tricopper silicide in Pmmn, no. 59 by r2SCAN meta-GGA -> states at the Fermi level 0.24 per eV per atom
InSn4Te5 in Immm, no. 71 by r2SCAN+rVV10 -> states at the Fermi level 0.25 per eV per atom
Ru2CrSb in Fm-3m, no. 225 by r2SCAN meta-GGA -> states at the Fermi level 0.77 per eV per atom
Sc2CoAs in Amm2, no. 38 by r2SCAN meta-GGA -> states at the Fermi level 0.28 per eV per atom
Sc4FeRu in P4/mmm, no. 123 by r2SCAN meta-GGA -> states at the Fermi level 0.58 per eV per atom
Rh3Ir2Pt in P4/mmm, no. 123 by r2SCAN meta-GGA -> states at the Fermi level 1.12 per eV per atom
Mg5Ga6 in P6_3/mcm, no. 193 by r2SCAN meta-GGA -> states at the Fermi level 0.36 per eV per atom
Mg8Ir2Bi in Cm, no. 8 by r2SCAN meta-GGA -> states at the Fermi level 0.32 per eV per atom
ScMg2Au4Al in R-3m, no. 166 by r2SCAN meta-GGA -> states at the Fermi level 0.39 per eV per atom
LaCu4In8 in I4/mmm, no. 139 by r2SCAN meta-GGA -> states at the Fermi level 0.34 per eV per atom
MgPdAu in P6_3/mmc, no. 194 by r2SCAN meta-GGA -> states at the Fermi level 0.29 per eV per atom
MgV4GaC2 in P-6m2, no. 187 by r2SCAN meta-GGA -> states at the Fermi level 0.52 per eV per atom